Simulation summary

At the DFT (r2SCAN) level, the Mg_Hf–Cu_i pair in baddeleyite-type hafnium(IV) oxide shows a metastable (−2/−1) defect level above the top of the valence band of 4.70 eV and a metastable (−3/−2) defect level above the top of the valence band of 4.24 eV.